Simulation summary

SnMgAc₂O₆ (P2₁/c, No. 14)
functional: r²SCAN
nearest neighbours (Sn–O): 2.06 Å
nearest neighbours (Mg–O): 2.08 Å
nearest neighbours (Ac–O): 2.52 Å